Calculated properties

Si3BAs5 (C2/m), temperature: 300 | r2SCAN | LTC in the direction of easiest heat flow at room temperature from the phonon Boltzmann equation at the r2SCAN level 42.81 W/(m·K) | κ_L (avg., isotopically pure, 300 K, r2SCAN-BTE) 19.76 W/(m·K) | proportion of heat-carrying phonon scattering due to four-phonon interactions in an r2SCAN BTE calculation at room temperature 8.0 % | phonon MFP at 50% of cumulative κ_L at room temperature from the Boltzmann transport equation with r2SCAN 107.6 nm | aa component of the lattice thermal conductivity tensor at room temperature (BTE with r2SCAN force constants) 6.04 W/(m·K) | b-axis lattice thermal conductivity at room temperature from the Boltzmann transport equation with r2SCAN 42.81 W/(m·K)
CuBe4O5 (C2) | HSE06, on the structure from r2SCAN+U, of the electrons alone, at long wavelengths | double refraction 0.082 | refractive index n 1.881
Ba3SmInS6 (R-3c) | r2SCAN+rVV10 | electron effective mass in the ab plane 0.92 m_e | electron effective mass m_e* along the c direction 0.39 m_e
ZrSiSe (P4/nmm), conduction-band electrons | HSE06 + SOC | maximum PF/τ at 600 K 68 ×10¹⁰ W/(m K² s) | maximum PF/τ at 900 K 62 ×10¹⁰ W/(m K² s)
K6AlP3 (P2_1/m) | HSE06 | computed minimum direct band gap 1.41 eV | computed band gap with SOC 1.31 eV
Cs3KTh2Te6 (C2/m) | r2SCAN+rVV10 | main component V_zz of the EFG tensor at K 1.58 ×10²¹ V/m² | EFG asymmetry parameter η at the K site 0.47 | modulus of the potassium nuclear quadrupole coupling e²Qq/h 2.30 MHz | highest pure quadrupole resonance frequency of potassium 1.19 MHz | main component V_zz of the EFG tensor at Th -10.9 ×10²¹ V/m² | EFG asymmetry parameter η at the Th site 0.87
Ba2Pd6GaBi (C2/m) | r2SCAN | main component V_zz of the EFG tensor at Ba 2.95 ×10²¹ V/m² | EFG asymmetry parameter η at the Ba site 0.19 | modulus of the barium nuclear quadrupole coupling e²Qq/h 16.8 MHz | highest pure quadrupole resonance frequency of barium 8.46 MHz | main component V_zz of the EFG tensor at Ga -13.4 ×10²¹ V/m² | EFG asymmetry parameter η at the Ga site 0.06
chalcopyrite CdSiAs2 (I-42d), at 300 K | r2SCAN | lattice thermal conductivity κ_L 7.7 W/(m·K) | isotopically pure lattice thermal conductivity 7.8 W/(m·K) | phonon thermal conductivity for a grain size of 100 nm 3.0 W/(m·K) | lattice thermal diffusivity α_L 4.9 mm²/s | C_V per unit volume 1.58 MJ/(m³ K) | heat-capacity-weighted mean anharmonic linewidth relative to frequency (%) 0.99
TaN(11−20) (ε-TaN structure)/La(001) interface | r2SCAN+rVV10 (remark: this method failed its lab check) | work of separation 2.58 J/m^2 | work of adhesion W_ad (at most 2γ_metal) 1.68 J/m^2 | θ_c 0 deg
Cu2O3 (R-3c) | r2SCAN shifted to the HSE06 gap | computed excess of the optical onset over the energy gap 0.14 eV | photon energy at which the direct absorption coefficient reaches 10 μm⁻¹ 2.24 eV | α_direct at λ = 589 nm 0.00 per μm | η_max of an ideal 0.5 μm thick solar cell (direct transitions only) 16.7 %
Gd3MgO (Pm-3m) | r2SCAN | mass density 7.27 g/cm^3 | decomposition energy (negative if stable) 36 meV atom⁻¹ | energy of cohesion 4.57 eV atom⁻¹ | DOS at E_F 0.73 per eV per atom
CuNi4O5 (C2/m) | r2SCAN+U | mean atomic volume 9.2 Å³/atom
Ba2Sr2Ca3 (R-3m) | r2SCAN | main component V_zz of the EFG tensor at Ba -1.20 ×10²¹ V/m² | EFG asymmetry parameter η at the Ba site 0.00 | modulus of the barium nuclear quadrupole coupling e²Qq/h 6.87 MHz | highest pure quadrupole resonance frequency of barium 3.44 MHz | main component V_zz of the EFG tensor at Sr 1.93 ×10²¹ V/m² | EFG asymmetry parameter η at the Sr site 0.00
Sr5Zn3 (P4/mmm) | r2SCAN | NN Sr–Zn separation 3.33 Å
Al3PAs2 (I-4m2), neutral interstitial P, 30-atom supercell, elemental reference states | AM05 (remark: doubtful: it includes the strain energy of another functional's geometry) | formation energy 3.05 eV
SrAl3(BO3)4 (R32) | r2SCAN | B/G ratio 2.20 | longitudinal wave speed c_L 8.93 km/s | transverse sound velocity 4.75 km/s | mean sound speed 5.31 km/s | Debye temperature T_D 750 K | lower limit of lattice thermal conductivity 2.3 W/(m·K)
Ba2Pd2Si (Fdd2) | r2SCAN | plasma frequency ω_p 0.74 eV | rms Fermi velocity ⟨v_F²⟩^(1/2) 2.42 ×10⁵ m/s | ρλ 259 ×10⁻¹⁶ Ω m² | lowest plasma frequency ω_p 0.54 eV | ħω_p (max) 0.93 eV | best-axis ρλ 219 ×10⁻¹⁶ Ω m²
Y4PdSeS2 (P2/m) | r2SCAN | mean Bader charge on yttrium atoms 1.74 e | mean Bader charge on palladium atoms -2.01 e | mean Bader charge on selenium atoms -1.59 e | mean Bader charge on sulfur atoms -1.67 e
Pd5Ge (Cmmm) | r2SCAN | main component V_zz of the EFG tensor at Ge -2.11 ×10²¹ V/m² | EFG asymmetry parameter η at the Ge site 0.32 | modulus of the germanium nuclear quadrupole coupling e²Qq/h 10.0 MHz | highest pure quadrupole resonance frequency of germanium 1.65 MHz
Y2Co3Si (R-3m) | r2SCAN | Y magnetic moment -0.19 Bohr magnetons | Co magnetic moment 1.28 Bohr magnetons
Mn3Si (Fm-3m) | r2SCAN | Mn 3d projected DOS at the Fermi level (states/eV per Mn atom) 0.64 | Si 3p projected DOS at the Fermi level (states/eV per Si atom) 0.031
MgZnS2 (P-4m2), Al on Zn's site, in the growth that favours it most | r2SCAN with HSE06 band edges | formation energy at the VBM for charge state +1 -2.42 eV | formation energy at the VBM for charge state 0 1.32 eV | formation energy at the VBM for charge state -1 5.44 eV
AgBS2 (I-42d) | r2SCAN | NLO coefficient d_powder 13.6 pm/V | largest nonlinear optical coefficient d with fundamental and second harmonic polarised in the same direction 18.5 pm/V | Miller δ 0.062 pm/V
Co3Si (P6_3/mmc), uniaxial [0001] strain of +3% | PBEsol+DMFT | largest persistent d-electron local moment in the paramagnet 0.302 Bohr magnetons | max. d-shell μ_inst 1.444 Bohr magnetons | quasiparticle mass renormalization 1.582